Computed values

Calculations on trigonal TiTa$_{6}$Nb$_{2}$ (P-3m1, trigonal) with r2SCAN yield a ρ of 13.61 g/cm^3, an E$_{compound}$ − E$_{competing}$ phases of 24 meV atom⁻¹, a cohesive energy of 7.19 eV per atom and a DOS at E$_{F}$ of 1.26 per eV per atom.
Calculations on YAsS3 (Ama2) with r2SCAN (remark: signs depend on the cell's orientation) yield a second-order nonlinear coefficient d$_{33}$ of -10.4 pm/V, a second-order nonlinear coefficient d$_{32}$ of -9.71 pm/V and a second-order nonlinear coefficient d$_{31}$ of -6.13 pm/V.
With r²SCAN+U, we obtain for Na2CaNpCl8 (P2/m) a net magnetization of 0.25 μ_B/atom.
With HSE06, we obtain for Cd substituting for Zn in tetragonal BaLa$_{2}$ZnO$_{5}$ (I4/mcm, tetragonal) (1 in every 4 substituted) (remark: doubtful: it includes the strain energy of another functional's geometry) an energy of substitution of 1.72 eV.
Calculations on hexagonal Dy$_{3}$NiGaS$_{7}$ (P6$_{3}$, hexagonal) with r2SCAN yield an avg. Bader charge (Dy) of 1.99 e, an avg. Bader charge (Ni) of 0.81 e, an avg. Bader charge (Ga) of 1.32 e and an avg. Bader charge (S) of -1.16 e.
Calculations on rhombohedral Li$_{3}$Tl$_{3}$CdBr$_{8}$ (R-3m, rhombohedral) with r²SCAN+rVV10 yield an average Bader volume of Li of 4.0 Å³, an average Bader volume of Tl of 31.4 Å³, an average Bader volume of Cd of 17.1 Å³ and an average Bader volume of Br of 36.7 Å³.
With r²SCAN+rVV10, we obtain for monoclinic TlPdNpTe$_{3}$ (P2$_{1}$/m, monoclinic) a magnitude of m$_{s}$(Np) with SOC of 3.38 μ_B.
Calculations on tetragonal ZrTa$_{5}$Nb$_{4}$ (P4/mmm, tetragonal) with r2SCAN yield an average Bader volume of Zr of 16.7 Å³, an average Bader volume of Ta of 19.9 Å³ and an average Bader volume of Nb of 17.3 Å³.